Simulation summary

crystal; space group; system; method; remark; result
Mn3Al2B2; Cmmm, orthorhombic; spin polarization neglected; hybrid DFT (HSE06); -; density of states within about 0.4 eV of the Fermi level 0.358 states/eV per atom
Ba3Bi2O7; I4/mmm, tetragonal; (001) biaxial strain, ε = +2%; DFT (r2SCAN); -; "density of states within about 0.4 eV of the Fermi level 0.141 states/eV per atom; energy relative to the unstrained cell 7.967 meV/atom; mean in-plane stress, positive in tension 3.611 GPa"
TiRhCu4; F-43m; neutral Rh vacancy, 24-atom cell; SG4; -; density of states within about 0.4 eV of the Fermi level 0.616 states/eV per atom
CoRuNiAl; P4/mmm, tetragonal; superlattice period 2 + 2; DFT (r2SCAN); -; "density of states within about 0.4 eV of the Fermi level 0.780 states/eV per atom; spin polarisation near the Fermi level -13.96 %; largest spin moment on one atom 1.397 μB"
Zr8ZnN4; P-1, triclinic; neutral missing Zr atom (V_Zr) (site 1 of 2), 26-atom supercell; DFT-PBEsol; doubtful: it relaxed to a cell whose proportions differ from the given one's by over 8%; density of states within about 0.4 eV of the Fermi level 0.639 states/eV per atom
MgFePd6; Cmcm, orthorhombic; -; DFT-PBEsol; -; "density of states within about 0.4 eV of the Fermi level 0.899 states/eV per atom; spin polarisation near the Fermi level -21.31 %; largest spin moment on one atom 3.225 μB; energy relative to the I4mm order 2.453 meV/atom"
Ba3Sc2ZrO9; P-3m1, trigonal; (11-20) biaxial strain, ε = +3%; hybrid DFT (HSE06); -; "density of states within about 0.4 eV of the Fermi level 0.594 states/eV per atom; energy relative to the unstrained cell 18.30 meV/atom; mean in-plane stress, positive in tension 6.260 GPa"
In4Al2N3As3; P3m1; on the lattice of In4Ga2N3As3; DFT (r2SCAN); -; density of states within about 0.4 eV of the Fermi level 0.107 states/eV per atom
MnNi5P; P4/mmm, tetragonal; neutral P antisite on the Mn site (P_Mn), 28-atom supercell; DFT (LDA); -; "density of states within about 0.4 eV of the Fermi level 0.591 states/eV per atom; spin polarisation near the Fermi level 26.31 %; net spin moment of the cell 13.4 μB; largest spin moment on one atom 3.373 μB"
La2Au3Zn6; P31m; -; r2SCAN+D4; -; density of states within about 0.4 eV of the Fermi level 0.545 states/eV per atom
NbTa5; Cmmm, orthorhombic; -; DFT (LDA); -; density of states within about 0.4 eV of the Fermi level 1.377 states/eV per atom
SrRuCoAs2; I-4m2, tetragonal; Ba dopant on a Sr site (Ba_Sr), 1/5 substitution; hybrid DFT (HSE06); -; density of states within about 0.4 eV of the Fermi level 0.286 states/eV per atom
hexagonal VB2; -; Te dopant on a B site (Te_B), 6.25% Te doping; HSEsol; -; density of states within about 0.4 eV of the Fermi level 0.386 states/eV per atom
Mg15Co; P-6m2, hexagonal; -; AM05; -; "density of states within about 0.4 eV of the Fermi level 0.534 states/eV per atom; spin polarisation near the Fermi level -28.77 %; largest spin moment on one atom 1.102 μB"
Sc5SnBi4; I4/m, tetragonal; Pb dopant on a Bi site (Pb_Bi), 1/12 substitution; TASK; -; density of states within about 0.4 eV of the Fermi level 0.307 states/eV per atom
MnP-type PtGe; -; -; DFT-PBEsol; -; density of states within about 0.4 eV of the Fermi level 0.275 states/eV per atom
TaNbS4; P-3m1, trigonal; -; HSE06+D3(BJ); -; density of states within about 0.4 eV of the Fermi level 0.560 states/eV per atom
Heusler ZrCo2Al; -; Ti dopant on a Zr site (Ti_Zr), 1/8 substitution; DFT-PBEsol; -; "density of states within about 0.4 eV of the Fermi level 0.601 states/eV per atom; spin polarisation near the Fermi level 31.52 %; net spin moment of the cell 7.704 μB; largest spin moment on one atom 0.560 μB"
TaWMoSi6; I4mm, tetragonal; -; DFT (LDA); -; density of states within about 0.4 eV of the Fermi level 0.208 states/eV per atom
Ag8CuSn3; P3m1, trigonal; -; optB86b-vdW; doubtful; density of states within about 0.4 eV of the Fermi level 0.364 states/eV per atom
Hf2Zr2SeS3Te4; Cm; -; rev-vdW-DF2; -; "density of states within about 0.4 eV of the Fermi level 0.308 states/eV per atom; energy of mixing from HfZrSe2Te2 and HfZrS2Te2 in the P-3m1 structure 0.011 meV/atom"
CaCo2In9; P6/mmm, hexagonal; -; DFT-PBEsol; -; density of states within about 0.4 eV of the Fermi level 0.362 states/eV per atom
Ba5SbP2; Fmmm, orthorhombic; neutral missing P atom (V_P), 32-atom supercell; vdW-DF-cx; -; density of states within about 0.4 eV of the Fermi level 0.641 states/eV per atom
InBi; P4/nmm, tetragonal; -; DFT-PBEsol; -; density of states within about 0.4 eV of the Fermi level 0.344 states/eV per atom